DFT results

- orthorhombic Sc₃GaTe₆ [Cmc2₁], missing Te atom, site 8b at 0.16 0.04 0.3, in the growth that favours it most: r2SCAN+rVV10 with HSE06 band edges (remark: further charges may be stable) ΔEf(q = +2) with the Fermi energy at the VBM 0.25 eV, ΔEf(q = +1) with the Fermi energy at the VBM 1.20 eV, ΔEf(q = 0) with the Fermi energy at the VBM 2.23 eV